With r2SCAN meta-GGA, we obtain for RbGd(SO4)2·H2O [P21/c] a Gd NQCC (absolute value) of 125 MHz and a highest nuclear quadrupole resonance frequency of gadolinium of 70.4 MHz.
With r2SCAN meta-GGA, we obtain for Gd3BiRu4O14 [R-3m] a Bi NQCC (absolute value) of 116 MHz and a highest nuclear quadrupole resonance frequency of bismuth of 18.6 MHz.
Calculations on ZnTiSb2O6 [P1] with r2SCAN meta-GGA yield a Ti NQCC (absolute value) of 23.0 MHz and a highest nuclear quadrupole resonance frequency of titanium of 4.58 MHz.
With r2SCAN meta-GGA, we obtain for Ca2NiRhGa [No. 44] a Ni NQCC (absolute value) of 23.1 MHz, a highest nuclear quadrupole resonance frequency of nickel of 11.7 MHz, a principal EFG component V_zz at the Rh site of -11.1 ×10²¹ V/m², a quadrupole asymmetry parameter for rhodium of 0.56, a principal EFG component V_zz at the Ga site of 11.6 ×10²¹ V/m² and a quadrupole asymmetry parameter for gallium of 0.33.
Calculations on Ca2NiRh3Ga4 [No. 115] with r2SCAN meta-GGA yield a Ni NQCC (absolute value) of 5.22 MHz and a highest nuclear quadrupole resonance frequency of nickel of 2.61 MHz.
Calculations on Sr2Au4Ga3Sb [No. 115] with r2SCAN meta-GGA yield a Sb NQCC (absolute value) of 135 MHz and a highest nuclear quadrupole resonance frequency of antimony of 40.6 MHz.
Calculations on rhombohedral BiI3 [R-3] with r²SCAN+rVV10 yield an I NQCC (absolute value) of 686 MHz and a highest nuclear quadrupole resonance frequency of iodine of 206 MHz.
With r2SCAN meta-GGA, we obtain for ZrVAg [P4/nmm] a V NQCC (absolute value) of 2.57 MHz, a highest nuclear quadrupole resonance frequency of vanadium of 0.493 MHz, a principal EFG component V_zz at the Ag site of -1.90 ×10²¹ V/m² and a quadrupole asymmetry parameter for silver of 0.09.
Calculations on GaAlSe3 [No. 36] with r²SCAN+rVV10 yield an Al NQCC (absolute value) of 1.79 MHz and a highest nuclear quadrupole resonance frequency of aluminum of 0.507 MHz.
Calculations on SrAu4Al [No. 63] with r2SCAN meta-GGA yield an Al NQCC (absolute value) of 6.98 MHz and a highest nuclear quadrupole resonance frequency of aluminum of 1.87 MHz.
Calculations on Ru2Zn3 [P4132] with r2SCAN meta-GGA yield a Zn NQCC (absolute value) of 19.7 MHz and a highest nuclear quadrupole resonance frequency of zinc of 5.81 MHz.
Calculations on NaAlP2O7 [P21/c] with r2SCAN meta-GGA yield an Al NQCC (absolute value) of 1.43 MHz and a highest nuclear quadrupole resonance frequency of aluminum of 0.397 MHz.
With r2SCAN meta-GGA, we obtain for Hf2PdSb3 [No. 115] a Pd NQCC (absolute value) of 145 MHz and a highest nuclear quadrupole resonance frequency of palladium of 43.6 MHz.
With r2SCAN meta-GGA, we obtain for SrAuAl [P4/nmm] an Al NQCC (absolute value) of 0.516 MHz and a highest nuclear quadrupole resonance frequency of aluminum of 0.155 MHz.
Calculations on CsLiN2H4S2O6 [No. 2] with r2SCAN meta-GGA yield a Li NQCC (absolute value) of 0.054 MHz and a highest nuclear quadrupole resonance frequency of lithium of 0.027 MHz.
With r2SCAN meta-GGA, we obtain for LaCoS3 [No. 62] a Co NQCC (absolute value) of 27.7 MHz and a highest nuclear quadrupole resonance frequency of cobalt of 5.59 MHz.
Calculations on KCaCuCl4 [No. 11] with r²SCAN+rVV10 yield a Ca NQCC (absolute value) of 2.25 MHz, a highest nuclear quadrupole resonance frequency of calcium of 0.450 MHz, a principal EFG component V_zz at the Cu site of -0.74 ×10²¹ V/m², a quadrupole asymmetry parameter for copper of 0.90, a Cu NQCC (absolute value) of 3.94 MHz and a highest nuclear quadrupole resonance frequency of copper of 2.22 MHz.
Calculations on C28H30MnN6O8S2 [No. 2] with r²SCAN+rVV10 yield a S NQCC (absolute value) of 35.1 MHz and a highest nuclear quadrupole resonance frequency of sulfur of 17.6 MHz.
With r2SCAN meta-GGA, we obtain for BaPdAgIn [R3m] an In NQCC (absolute value) of 349 MHz and a highest nuclear quadrupole resonance frequency of indium of 58.1 MHz.
Calculations on MgBeO2 [No. 33] with r2SCAN meta-GGA yield a Be NQCC (absolute value) of 0.117 MHz and a highest nuclear quadrupole resonance frequency of beryllium of 0.061 MHz.
Calculations on Rb2TlAlAs2 [Ibam] with r²SCAN+rVV10 yield an As NQCC (absolute value) of 21.3 MHz and a highest nuclear quadrupole resonance frequency of arsenic of 12.1 MHz.
With r2SCAN meta-GGA, we obtain for CsCa(CO3)2 [No. 15] a Ca NQCC (absolute value) of 1.40 MHz, a highest nuclear quadrupole resonance frequency of calcium of 0.274 MHz, a principal EFG component V_zz at the C site of 2.92 ×10²¹ V/m² and a quadrupole asymmetry parameter for carbon of 0.11.
Calculations on Hf2NbGa [No. 123] with r2SCAN meta-GGA yield a Nb NQCC (absolute value) of 62.9 MHz, a highest nuclear quadrupole resonance frequency of niobium of 10.5 MHz, a principal EFG component V_zz at the Ga site of -3.43 ×10²¹ V/m², a quadrupole asymmetry parameter for gallium of 0.00, a Ga NQCC (absolute value) of 14.2 MHz and a highest nuclear quadrupole resonance frequency of gallium of 7.09 MHz.
With r2SCAN meta-GGA, we obtain for RbKAgH3 [No. 11] a K NQCC (absolute value) of 1.18 MHz, a highest nuclear quadrupole resonance frequency of potassium of 0.599 MHz, a principal EFG component V_zz at the Ag site of -35.1 ×10²¹ V/m² and a quadrupole asymmetry parameter for silver of 0.03.
Calculations on SrNiPdP2 [I-4m2] with r2SCAN meta-GGA yield a Ni NQCC (absolute value) of 4.84 MHz, a highest nuclear quadrupole resonance frequency of nickel of 2.42 MHz, a principal EFG component V_zz at the P site of 6.42 ×10²¹ V/m² and a quadrupole asymmetry parameter for phosphorus of 0.15.
With r²SCAN+U+rVV10, we obtain for BaMnCl6 [No. 15] a Mn NQCC (absolute value) of 15.7 MHz and a highest nuclear quadrupole resonance frequency of manganese of 4.68 MHz.
Calculations on BaPt3Ga2 [No. 191] with r2SCAN meta-GGA yield a Ga NQCC (absolute value) of 28.3 MHz and a highest nuclear quadrupole resonance frequency of gallium of 14.1 MHz.
Calculations on Sc2InTe4 [Cmcm] with r²SCAN+rVV10 yield an In NQCC (absolute value) of 238 MHz and a highest nuclear quadrupole resonance frequency of indium of 39.5 MHz.
With r²SCAN+rVV10, we obtain for C13H8Cu2N2O5 [No. 15] a Cu NQCC (absolute value) of 35.7 MHz and a highest nuclear quadrupole resonance frequency of copper of 18.0 MHz.
With r2SCAN meta-GGA, we obtain for InZrSeS [R3m] a S NQCC (absolute value) of 3.26 MHz and a highest nuclear quadrupole resonance frequency of sulfur of 1.63 MHz.
With r2SCAN meta-GGA, we obtain for Sr2In7Ge [P-4m2] a Ge NQCC (absolute value) of 40.5 MHz and a highest nuclear quadrupole resonance frequency of germanium of 6.75 MHz.
With r2SCAN meta-GGA, we obtain for KNaNbOF5 [No. 33] a Na NQCC (absolute value) of 1.52 MHz, a highest nuclear quadrupole resonance frequency of sodium of 0.803 MHz, a principal EFG component V_zz at the Nb site of -11.6 ×10²¹ V/m², a quadrupole asymmetry parameter for niobium of 0.13, a Nb NQCC (absolute value) of 89.4 MHz and a highest nuclear quadrupole resonance frequency of niobium of 14.9 MHz.